Simulation summary

According to DFT-HSE06, HfZrCN in I41md has a lowest optical phonon frequency at Γ (imaginary shown as negative) of 160.1 cm⁻¹.
At the DFT-HSE06 level, delta-AuSn (uniaxial strain ∥ [0001]: +0.5%) shows a lowest optical phonon frequency at Γ (imaginary shown as negative) of 52.58 cm⁻¹.
According to DFT-PBEsol, LiAgS in Cmme has a lowest optical phonon frequency at Γ (imaginary shown as negative) of 45.76 cm⁻¹, an ε_∞ (isotropic average) of 5.938 and a zero-frequency electronic refractive index (directional average) of 2.437.
According to PET-MAD-S 1.6 (machine-learned potential), rhombohedral K5H4Br in R-3m has a lowest optical phonon frequency at Γ (imaginary shown as negative) of 45.61 cm⁻¹.
At the DFT-PBEsol level, cubic hafnium(IV) nitride (uniaxial strain ∥ [110]: -1.5%) shows a lowest optical phonon frequency at Γ (imaginary shown as negative) of 101.4 cm⁻¹.
At the DFT-HSE06 level, Pt2AuHg3 in P4/mmm (at 3 GPa) shows a lowest optical phonon frequency at Γ (imaginary shown as negative) of 35.44 cm⁻¹.
According to DFT-HSE06, tetragonal Pb4CoCuAg2N2 in I4/mmm has a lowest optical phonon frequency at Γ (imaginary shown as negative) of -26.23 cm⁻¹.
At the DFT-PBEsol level, rhombohedral Rb3WO3F3 in R3 (+4.5% [1-100]/[11-20] shear strain) shows a lowest optical phonon frequency at Γ (imaginary shown as negative) of 41.47 cm⁻¹, an ε_∞ (isotropic average) of 2.539 and a zero-frequency electronic refractive index (directional average) of 1.593.
According to DFT-HSE06, tetragonal Rh2PtGa in P4/mmm (with the lattice vectors of Rh2PtSn) has a lowest optical phonon frequency at Γ (imaginary shown as negative) of 87.10 cm⁻¹.
According to SevenNet-l3i5 (machine-learned potential), Hf3Zr3RuBi2 in P-62m has a lowest optical phonon frequency at Γ (imaginary shown as negative) of 34.54 cm⁻¹.
According to DFT-PBEsol, monoclinic K2Li2ThO4 in C2/m (-0.75% isotropic strain within the (001) plane) has a lowest optical phonon frequency at Γ (imaginary shown as negative) of 83.80 cm⁻¹, an ε_∞ (isotropic average) of 3.238 and a zero-frequency electronic refractive index (directional average) of 1.799.
At the SevenNet-l3i5 (machine-learned potential) level, orthorhombic Pd5Hf in Cmmm (with the lattice vectors of Pd5Zn) shows a lowest optical phonon frequency at Γ (imaginary shown as negative) of 113.8 cm⁻¹.
According to DFT-r2SCAN, Ga3BP4 in R3m (-1% uniaxial strain along [0001]) has a lowest optical phonon frequency at Γ (imaginary shown as negative) of 72.68 cm⁻¹.
According to optPBE-vdW, orthorhombic Ti3N in Cmmm has a lowest optical phonon frequency at Γ (imaginary shown as negative) of 167.4 cm⁻¹.
According to PET-OMAD-S (machine-learned potential), rhombohedral CdZn4Te5 in R3m has a lowest optical phonon frequency at Γ (imaginary shown as negative) of 27.09 cm⁻¹, a direction-averaged lattice contribution to the thermal conductivity at 300 K of 5.599 W/m-K, a phonon thermal conductivity κ_ph in the plane normal to c at 300 K of 6.261 W/m-K, a κ_L along the c axis at 300 K of 4.275 W/m-K and an orientation-averaged phonon thermal conductivity at 300 K for isotopically pure material of 5.731 W/m-K.
According to DFT-PBEsol, CsCdCuSe2 in Cmme has a lowest optical phonon frequency at Γ (imaginary shown as negative) of -42.38 cm⁻¹, an ε_∞ (isotropic average) of 5.765 and a zero-frequency electronic refractive index (directional average) of 2.401.